First-principles data

Q: What does r²SCAN give for ZrAl2PbO6 in P-3m1?
A: The volume of the unit cell is 122.1 Å³ and the number of atoms in the cell is 10.

Task: estimate the r²SCAN result for TlIn2GaTe4 in I222.
Answer: cell volume V (Z = 2) 521.4 Å³

Q: What does r²SCAN give for Ta3Zr8SbO26 in C2?
A: The unit cell volume (Z = 2) is 820.8 Å³.

Task: estimate the revPBE result for orpiment (As2S3) (remark: it relaxed far from the starting structure).
Answer: cell volume (Z = 4) 819.8 Å³

Task: estimate the PBEsol result for K2CsI3 in P-3m1.
Answer: unit cell volume (6 atoms) 282.5 Å³ and volume per atom 47.08 Å³

Task: estimate the PET-OMat-S (machine-learned potential) result for NpBr3 in P63/m.
Answer: volume of the conventional unit cell 245.5 Å³ and number of atoms in the cell 8

Q: What does HSE06 give for Mo2ZrHfGe2 in I4mm?
A: The volume of the unit cell is 208.9 Å³, the number of atoms in the cell is 12 and the volume per atom is 17.41 Å³.

Q: What does PBEsol give for LaO in Fddd?
A: The conventional cell volume (32 atoms) is 781.8 Å³ and the volume per atom is 24.43 Å³.

Q: What does optPBE-vdW give for MoVZr in P3m1?
A: The conventional cell volume (3 atoms) is 51.74 Å³.

Task: estimate the r²SCAN result for V4C in I41/amd.
Answer: cell volume (Z = 4) 235.8 Å³

Task: estimate the r²SCAN+rVV10 result for EuCN2 in R-3m.
Answer: conventional cell volume (hexagonal axes, 12 atoms) 195.2 Å³

Task: estimate the TPSS result for Ca4GeTe2S3 in C2.
Answer: unit cell volume 531.6 Å³ and number of atoms in the cell 20

Task: estimate the r²SCAN result for KTlSe2 in I4/mcm.
Answer: cell volume (16 atoms) 473.3 Å³

Q: What does r²SCAN give for InSr4P in C2/c?
A: The cell volume V is 912.2 Å³ and the number of formula units Z is 4.

Q: What does r²SCAN give for Sr4FeOS4 in Cmc21?
A: The unit cell volume is 968.4 Å³ and the number of formula units Z is 4.

Q: What does r²SCAN+U give for NbCrYO6 in Pmn21?
A: The cell volume V (36 atoms) is 411.5 Å³ and the volume per atom is 11.43 Å³.

Task: estimate the r²SCAN result for Ac2Pb2O7 in Fd-3m.
Answer: cell volume V 1412 Å³ and number of formula units Z 8

Q: What does PBE0 give for InF3 in R-3c?
A: The volume of the unit cell (hexagonal axes, 24 atoms) is 394.8 Å³.

Q: What does MACE-MPA-0 (machine-learned potential) give for Ge2N2O in Cmc21?
A: The volume of the unit cell is 283.1 Å³ and the number of formula units Z is 4.

Q: What does r²SCAN+rVV10 give for Y6Ge3TeS2 in C2/m?
A: The unit cell volume is 594.2 Å³ and the number of formula units Z is 2.

Task: estimate the r²SCAN result for NaSe in C2/m.
Answer: volume of the conventional unit cell 194.5 Å³, number of atoms in the cell 8 and volume per atom 24.31 Å³

Task: estimate the r²SCAN result for ScKTe4 in P4/nbm.
Answer: volume of the unit cell 389.8 Å³ and number of atoms in the cell 12

Task: estimate the r²SCAN+rVV10 result for Sn2S3Te in P3m1.
Answer: cell volume V 151.8 Å³ and number of atoms in the cell 6

Q: What does r²SCAN+rVV10 give for GaBrF in P-1?
A: The unit cell volume (Z = 2) is 127.7 Å³ and the volume per atom is 21.29 Å³.

Q: What does r²SCAN+rVV10 give for B1 CeP?
A: The volume of the conventional unit cell is 204.9 Å³ and the number of atoms in the cell is 8.

Task: estimate the r²SCAN result for Sc2O3 in C2/m.
Answer: cell volume (Z = 4) 240.6 Å³

Q: What does r²SCAN give for ZrCd3 in P4/mmm?
A: The conventional cell volume is 84.32 Å³ and the number of formula units Z is 1.

Q: What does PBEsol give for Sc6GaB2Al3N12 in P31m?
A: The volume of the unit cell (24 atoms) is 276.6 Å³ and the volume per atom is 11.52 Å³.

Q: What does r²SCAN+U give for CrCoCu2O4 in P-3m1?
A: The unit-cell volume is 82.56 Å³ and the number of atoms in the cell is 8.

Q: What does r²SCAN give for Ba2SrTeO6 in R-3?
A: The volume of the conventional unit cell (hexagonal axes) is 477.3 Å³ and the number of atoms in the cell is 30.

Task: estimate the r²SCAN result for Ga3As2Sb in Immm.
Answer: unit cell volume (12 atoms) 246.3 Å³ and volume per atom 20.52 Å³

Task: estimate the optPBE-vdW result for Cd2MgSeTe2 in C2.
Answer: cell volume 347.0 Å³, number of atoms in the cell 12 and volume per atom 28.91 Å³